| formula | symmetry | functional | result |
|---|---|---|---|
| orthorhombic MgCsH3 | - | r²SCAN | energy above hull 0.0 meV/atom; cohesive energy 2.22 eV/atom; density 3.07 g/cm³ |
| PtO2 bilayer | - | r²SCAN+rVV10 | work of separation 0.422 J/m²; shear stiffness 48.3 GPa/nm; gap between the layers' outermost nuclei 2.28 Å |
| IrGe2 | Pnnm | GGA-PBEsol | lowest optical phonon at the zone centre (negative if imaginary) 56.21 cm⁻¹; electron-phonon coupling constant λ 0.579; electrons' mean free path at 300 K 4.814 nm |
| Ag2SbSeS2 | Cmc21 | r²SCAN+rVV10 | calculated band gap 0.0 eV |
| rhombohedral CuCrS2 (copper chromium disulfide) | R3m, no. 160 | r²SCAN and PBEsol+U | electronic permittivity 14.4; ionic permittivity 2.80; refractive index 3.79; birefringence 0.144; reflectance below the gap 0.339; electronic polarisability 12.7 Å³ per formula unit |
| orthorhombic NaRb3S2 | Ibam, no. 72 | r²SCAN+rVV10 | field gradient Vzz (Na) -0.154 ×10²¹ V/m²; field gradient's asymmetry (Na) 0.42; quadrupole coupling size (Na) 0.387 MHz; highest NQR line (Na) 0.199 MHz; field gradient Vzz (S) 1.71 ×10²¹ V/m²; field gradient's asymmetry (S) 0.85 |
| tetragonal PdRuTi2Sb2 | I-42d, no. 122 | r²SCAN | gap slope with pressure 7.3 meV/GPa; calculated gap slope with log volume -1.05 eV; calculated least direct gap slope with log volume -0.70 eV; hydrostatic bulk modulus 145 GPa |
| orthorhombic Au5PtMnFe | Pmm2, no. 25 | HSE | calculated band gap 0.0 eV |